Calculated properties

| compound | symmetry | functional | result |
|---|---|---|---|
| trigonal Al3BaGaO8Sr | P3, No. 143 | rMS-RPBEl | unit cell volume 201.0 Å³; number of formula units Z 1 |
| Hf2Rh2GaAl | P-6m2 | MACE-MPA-0 (machine-learned potential) | unit cell volume 100.7 Å³; number of formula units Z 1 |
| orthorhombic CV3 | Cmcm, No. 63 | PBEsol | unit cell volume (Z = 4) 168.2 Å³ |
| pyrochlore Lu2O7Ru2 | - | r2SCAN | unit cell volume 1016 Å³; number of atoms in the cell 88 |
| KYb(CO3)2 | C2/c | r2SCAN | unit cell volume (Z = 4) 506.8 Å³ |
| Mg2SiO4 | I-42d | SevenNet-0 (machine-learned potential) | unit cell volume (28 atoms) 326.7 Å³ |
| tetragonal GaN2Sc | P4/nmm, No. 129 | r2SCAN | unit cell volume 84.41 Å³; number of formula units Z 2 |
| tetragonal Cu2PtTi | P4/mmm, No. 123 | PET-OMat-S (machine-learned potential) | unit cell volume 55.95 Å³; number of atoms in the cell 4 |